Simulation summary

Within r2SCAN, Ca4PtAu2 (R-3m) is found to have a hull distance of 65 meV per atom, an E_coh of 3.76 eV atom⁻¹, a density of states at the Fermi level of 0.57 per eV per atom, a bare electronic specific heat coefficient γ of 9.45 mJ/(mol K²), a density of 6.89 g/cm³ and a heat of formation with spin-orbit effects included of -0.773 eV atom⁻¹.
Within r2SCAN, Ta5Au (Cmmm) is found to have a hull distance of 58 meV per atom, an E_coh of 7.23 eV atom⁻¹, a density of states at the Fermi level of 0.89 per eV per atom, a bare electronic specific heat coefficient γ of 12.60 mJ/(mol K²), a density of 17.15 g/cm³ and a heat of formation with spin-orbit effects included of -0.045 eV atom⁻¹.
Within r2SCAN, Na2ZrOsO6 (Fm-3m) is found to have a hull distance of 36 meV per atom, an E_coh of 5.46 eV atom⁻¹, a density of states at the Fermi level of 0.30 per eV per atom, a bare electronic specific heat coefficient γ of 7.0 mJ/(mol K²), a density of 5.66 g/cm³ and a heat of formation with spin-orbit effects included of -2.163 eV atom⁻¹.
SrSbAs (P21/m) was studied in r2SCAN+rVV10, where its hull distance equals 0.0 meV per atom, its E_coh equals 3.49 eV atom⁻¹, its density of states at the Fermi level equals 0.27 per eV per atom, its bare electronic specific heat coefficient γ equals 1.89 mJ/(mol K²), its density equals 5.51 g/cm³ and its heat of formation with spin-orbit effects included equals -0.888 eV atom⁻¹.
Within r2SCAN, SrMn2Si2 (I4/mmm) is found to have a hull distance of 0.0 meV per atom, an E_coh of 3.98 eV atom⁻¹, a density of states at the Fermi level of 0.23 per eV per atom, a bare electronic specific heat coefficient γ of 2.75 mJ/(mol K²) and a density of 4.43 g/cm³.
Within r2SCAN+U, Mo2O3 (dimolybdenum trioxide) (R-3c) is found to have a constant-volume heat capacity at 50 K of 10.5 J/(mol K), a constant-volume heat capacity at 100 K of 35.0 J/(mol K), a constant-volume heat capacity at 200 K of 74.0 J/(mol K), a constant-volume heat capacity at 298 K of 95.5 J/(mol K), a constant-volume heat capacity at 600 K of 116.0 J/(mol K) and a constant-volume heat capacity at 1000 K of 121.5 J/(mol K).
Within PBEsol+DMFT, Cr6S (P-31m) is found to have an electronic specific-heat coefficient γ of 20.363 mJ/(mol K²).
TiRhPd2 (P4/mmm) was studied in r2SCAN, where its hull distance equals 36 meV per atom, its E_coh equals 5.21 eV atom⁻¹, its density of states at the Fermi level equals 0.84 per eV per atom, its bare electronic specific heat coefficient γ equals 7.92 mJ/(mol K²) and its density equals 10.44 g/cm³.